Task: estimate the r2SCAN with HSE06 band edges result for a Ni₂P/InAlAs₂(001) stack (remark: this method failed its lab check).
Answer: Schottky barrier to the conduction band 0.72 eV and Schottky barrier to the valence band 0.64 eV

Q: What does r2SCAN with HSE06 band edges give for Mg on InGaAs2(110) (remark: this method failed a lab check: a barrier's change between two contacts on one III–V crystal; this method failed a lab check: a barrier's change between two nitrides or other such compounds on Si or Ge)?
A: The Schottky barrier to the conduction band is -0.203 eV and the Schottky barrier to the valence band is 0.722 eV.

Task: estimate the r2SCAN+rVV10 with HSE06 band edges result for a L12 VRh₃(100) contact on PbFCl-type NdSF(001) (remark: this method failed a lab check: a barrier's change between two metals on one substrate; 4f levels left out).
Answer: Schottky barrier to the conduction band -0.175 eV and Schottky barrier to the valence band 2.23 eV

Q: What does r2SCAN+rVV10 with HSE06 band edges give for an orthorhombic Y₃Ge₅(010) contact on trigonal Ge₂As₂Te₅(0001) (remark: this method failed a lab check: a barrier's change between two metals on one substrate)?
A: The Schottky barrier to the conduction band is -0.0462 eV and the Schottky barrier to the valence band is 0.498 eV.

Task: estimate the r2SCAN with HSE06 band edges result for a CaSi₂/GaN(0001) stack (remark: this method failed its lab check).
Answer: Schottky barrier to the conduction band -0.09 eV and Schottky barrier to the valence band 3.24 eV

Task: estimate the r2SCAN+rVV10 with HSE06 band edges result for a cubic NbN(100) contact on hexagonal ZnO(101̄0) (remark: this method failed a lab check: a barrier's change between two metals on one substrate).
Answer: Schottky barrier to the conduction band -0.220 eV and Schottky barrier to the valence band 2.74 eV

Task: estimate the r2SCAN with HSE06 band edges result for a Hf₂Cu/Si(111) stack (remark: this method failed its lab check).
Answer: Schottky barrier to the conduction band 0.24 eV and Schottky barrier to the valence band 0.88 eV

Q: What does r2SCAN with HSE06 band edges give for a La₃Sn₇/Ge(110) stack (remark: this method failed its lab check)?
A: The Schottky barrier to the conduction band is 0.67 eV and the Schottky barrier to the valence band is -0.01 eV.

Task: estimate the r2SCAN with HSE06 band edges result for Tl on BeTe(110) (remark: this method failed a lab check: a barrier's change between two contacts on one III–V crystal; this method failed a lab check: a barrier's change between two nitrides or other such compounds on Si or Ge).
Answer: Schottky barrier to the conduction band 2.32 eV and Schottky barrier to the valence band 0.09 eV

Task: estimate the r2SCAN with HSE06 band edges result for CoSi on Si(110), with segregated Li (remark: this method failed its lab check).
Answer: Schottky barrier to the conduction band 0.39 eV and Schottky barrier to the valence band 0.73 eV

Q: What does r2SCAN+rVV10 with HSE06 band edges give for the Nb(110)–1L MoS₂ interface (remark: this method failed a lab check: a barrier's change between two contacts, against spectra)?
A: The Schottky barrier to the conduction band is 0.819 eV and the Schottky barrier to the valence band is 1.258 eV.

Task: estimate the r2SCAN+rVV10 with HSE06 band edges result for a D019 Ti₃Al(0001) contact on trigonal BaMg₂P₂(0001) (remark: this method failed a lab check: a barrier's change between two metals on one substrate).
Answer: Schottky barrier to the conduction band 0.104 eV and Schottky barrier to the valence band 1.65 eV

Task: estimate the r2SCAN with HSE06 band edges result for a Ru/InGaP₂(001) stack (remark: this method failed a lab check: a barrier's change between two contacts on one III–V crystal; this method failed a lab check: a barrier's change between two nitrides or other such compounds on Si or Ge).
Answer: Schottky barrier to the conduction band 0.93 eV and Schottky barrier to the valence band 0.80 eV

Task: estimate the r2SCAN+rVV10 with HSE06 band edges result for a rhombohedral SrSn₂As₂(0001) contact on cubic BaZrO₃(100) (remark: this method failed a lab check: a barrier's change between two metals on one substrate).
Answer: Schottky barrier to the conduction band 1.78 eV and Schottky barrier to the valence band 2.90 eV

Q: What does r2SCAN+rVV10 with HSE06 band edges give for a Ru(0001) coating on BaSO₄(100)?
A: The Schottky barrier to the conduction band is 3.23 eV.

Task: estimate the r2SCAN+rVV10 with HSE06 band edges result for a pyrochlore Bi₂Ru₂O₇(111) contact on tetragonal LaOF(101) (remark: this method failed a lab check: a barrier's change between two metals on one substrate).
Answer: Schottky barrier to the conduction band 4.07 eV and Schottky barrier to the valence band 2.32 eV